Formula  Symmetry  Case  Theory  Remark  Result
melt-quenched amorphous Si0.52Al0.48OxNy (N/(N+O) = 0.2)  -  -  r2SCAN+rVV10  a learned potential made the glass; this method failed its lab check; its conductivities tend to be low  κ_AF at 300 K 1.11 W m-1 K-1; thermal diffusivity (300 K) 0.531 mm²/s
tetragonal Sn(101) on a high-temperature BaSiO3(001) substrate, fit 2  -  -  r2SCAN+rVV10  this method failed a lab check: work of separation  work of separation per unit area 0.455 J/m²
Cr4SiSe8  F-43m  -  r2SCAN meta-GGA  -  nearest-neighbour bond length d(Si–Se) 2.33 angstrom; nearest-neighbour bond length d(Cr–Se) 2.46 angstrom
hexagonal CaNi6Si4  #187  -  r2SCAN meta-GGA  -  Drude plasma frequency 3.34 eV; v_F,rms 3.39 ×10⁵ m/s; product of electrical resistivity ρ and carrier mean free path λ 16.4 ×10⁻¹⁶ Ω m²; ω_p,min 2.97 eV; plasma frequency along the direction where it is highest 3.98 eV; ρ_0λ along the best axis 12.2 ×10⁻¹⁶ Ω m²
orthorhombic BrClRa  #62  -  r2SCAN+rVV10  -  average Bader volume per Ra atom 30.1 Å3; average Bader volume per Br atom 39.1 Å3; average Bader volume per Cl atom 30.2 Å3
V5Zn2C3  R-3m  -  r2SCAN meta-GGA  -  perceptual lightness L* 78; a* (CIELAB colour) 0.00; CIELAB yellow-blue coordinate b* 3; C* (CIELAB color) 3
tetragonal N4ScZr4  #87  -  r2SCAN meta-GGA  -  calculated E_g 0.00 eV
orthorhombic GaHf2Zn  #38  -  r2SCAN meta-GGA  -  C_abs/V of a small sphere in water (400–700 nm) 19 μm²/μm³; C_abs/V of a small sphere in water (700–1350 nm) 7.6 μm²/μm³
YMg5Rh  Cmcm  (100) surface, ending in YMg5Rh over YMg5Rh  r2SCAN meta-GGA  -  isotropic surface stress f (tensile positive) 1.0 N/m
rhombohedral ordered Hg0.4Cd0.6S  #160  -  PET-OMat-S (machine-learned potential)  -  lowest zone-center optical phonon frequency (negative if imaginary) 21.73 cm⁻¹
SrCuAlTe3  P21/m  -  r2SCAN+rVV10  -  B/G 1.75; longitudinal sound velocity 3.72 km s⁻¹; v_t 2.12 km s⁻¹; average sound speed v_avg 2.35 km s⁻¹; Debye temperature 232 K; lower limit of lattice thermal conductivity 0.49 W m-1 K-1
monoclinic Bi2CuO6Ru  #14  -  r2SCAN meta-GGA  elastically unstable  46 component of the elastic stiffness tensor in Voigt notation 4.2 GPa
BaMgAl2Sn  Imm2  -  r2SCAN meta-GGA  -  worst-axis resistivity scaling figure of merit ρ_0 × λ 58.9 ×10⁻¹⁶ Ω m²
Ba2BiInSe5  Cmc21  on the r2SCAN+rVV10 structure  G₀W₀@r2SCAN, plus r2SCAN's shift by spin-orbit coupling  -  calculated smallest direct band-gap energy E_g,dir 2.23 eV
trigonal MgN4Ta2Ti  #164  -  r2SCAN meta-GGA  -  shear modulus 192 GPa; elastic modulus (E) 470 GPa
iron pyrite (FeS2)  -  -  DFT (PBE)  -  calculated smallest direct band-gap energy E_g,dir 0.45 eV